Simulation summary

Sn2OIF [No. 14] by r²SCAN -> cell volume V 519.6 Å³, number of atoms in the cell 20
half-Heusler MgCuBi [F-43m] by r2SCAN+rVV10 -> cell volume V (Z = 4) 253.9 Å³
antifluorite K2O [Fm-3m] by GGA-PBEsol -> cell volume V (Z = 4) 255.7 Å³, volume per atom 21.31 Å³
YNb4TcOs4 [P4/mmm] by GGA-PBEsol -> cell volume V 165.5 Å³, number of atoms in the cell 10
ZnNiMg [No. 74] by optB86b-vdW -> cell volume V 171.7 Å³, number of atoms in the cell 12, volume per atom 14.31 Å³
Ti2AsPo2 [R-3m] by r2SCAN+rVV10 -> cell volume V (hexagonal axes, 15 atoms) 365.7 Å³
ZrSiC2 [P3m1] by PET-OMat-S (machine-learned potential) -> cell volume V (8 atoms) 107.8 Å³
Ag4ZrMg3 [No. 123] by r2SCAN+D3(BJ)-ATM -> cell volume V 147.6 Å³, number of atoms in the cell 8
Li4Ca2CuN3 [Cmmm] by HSE -> cell volume V (Z = 2) 270.8 Å³
YTaO4 [P21] by PET-OMat-S+D3(BJ) (machine-learned potential) -> cell volume V (12 atoms) 142.5 Å³
CoRhZrTe6 [P21/m] by r2SCAN+rVV10 -> cell volume V (72 atoms) 1838 Å³, volume per atom 25.53 Å³
InSbS2Se [No. 11] by rVV10 -> cell volume V (10 atoms) 272.6 Å³